{"formula": "PtO2", "sg": "R-3m", "xc": "r2SCAN+rVV10", "exfoliation energy per unit area [meV Å⁻²]": 27.1, "exfoliation energy [meV per atom]": 76, "E_exf (lower-energy stacking) [meV Å⁻²]": 30.1}
{"formula": "monoclinic Nb2MoSe6", "sg": "C2/m", "xc": "r2SCAN+rVV10", "exfoliation energy per unit area [meV Å⁻²]": 23.0, "exfoliation energy [meV per atom]": 79, "E_exf (lower-energy stacking) [meV Å⁻²]": 24.6, "Fermi-level DOS of the isolated layer [per eV per atom]": 0.26, "energy overlap between the valence and conduction bands of a single layer [eV]": 0.10}
{"formula": "triclinic C22H24O16Sm2", "sg": "P-1", "xc": "r2SCAN+rVV10", "remark": "4f levels left out", "exfoliation energy per unit area [meV Å⁻²]": 22.6, "exfoliation energy [meV per atom]": 24, "exfoliation energy E_exf with the layer frozen at its bulk geometry [meV Å⁻²]": 37.8, "IE (monolayer) [eV]": 6.45, "electron affinity (EA) of a single layer [eV]": 2.47}
{"formula": "monoclinic potassamide", "sg": "P2_1/m", "xc": "r2SCAN+rVV10", "exfoliation energy per unit area [meV Å⁻²]": 20.6, "exfoliation energy [meV per atom]": 43, "IE (monolayer) [eV]": 4.09, "electron affinity (EA) of a single layer [eV]": 1.27, "layer thickness between outermost atomic planes [angstrom]": 4.57}
{"formula": "trigonal Ca2SeBr2", "sg": "P-3m1", "xc": "r2SCAN+rVV10", "exfoliation energy per unit area [meV Å⁻²]": 11.2, "exfoliation energy [meV per atom]": 34, "IE (monolayer) [eV]": 7.02, "electron affinity (EA) of a single layer [eV]": 3.29}
{"formula": "rhombohedral Mn3PtO8", "sg": "R-3m", "xc": "r2SCAN+U+rVV10", "exfoliation energy per unit area [meV Å⁻²]": 22.83}
{"formula": "orthorhombic C7H7BF3KO", "sg": "Pca2_1", "xc": "r2SCAN+rVV10", "exfoliation energy per unit area [meV Å⁻²]": 10.8, "exfoliation energy [meV per atom]": 7, "IE (monolayer) [eV]": 5.40, "electron affinity (EA) of a single layer [eV]": 1.22}
{"formula": "monoclinic Na2CaP2S6·8H2O", "sg": "C2/c", "xc": "r2SCAN+rVV10", "exfoliation energy per unit area [meV Å⁻²]": 34.2, "exfoliation energy [meV per atom]": 69, "exfoliation energy E_exf with the layer frozen at its bulk geometry [meV Å⁻²]": 49.6, "IE (monolayer) [eV]": 5.59}